Simulation summary

formula & symmetry & theory & result \\
\hline
C15H8ClFO2 & P-1 & r²SCAN+rVV10 & volume of the unit cell (54 atoms) 564.3 Å³ \\
Al$_3$InAsSb$_3$ & #160 & DFT (PBEsol) & cell volume (hexagonal axes) 691.5 Å³; number of atoms in the cell 24; volume per atom 28.81 Å³ \\
Nb2Ta3V & R-3m & r2SCAN meta-GGA & unit cell volume (hexagonal axes) 321.9 Å³; number of atoms in the cell 18; volume per atom 17.88 Å³ \\
Zn$_3$Nd$_2$Li$_5$Sb$_6$ & #160 & r2SCAN meta-GGA & unit cell volume (hexagonal axes) 1167 Å³; number of formula units Z 3 \\
Rb2Nb2P2S11 & P21/m & r²SCAN+rVV10 & unit cell volume (Z = 2) 861.2 Å³ \\
Sn$_6$In$_3$CuAu$_2$ & #8 & DFT (PBE) & volume of the conventional unit cell (24 atoms) 637.1 Å³; volume per atom 26.55 Å³ \\
TeBr$_3$ & #8 & r²SCAN+D4 & cell volume V (16 atoms) 554.2 Å³ \\
Sn$_4$Ti$_3$Zr$_2$ & #193 & DFT (PBE) & unit cell volume 371.2 Å³; number of formula units Z 2; volume per atom 20.62 Å³ \\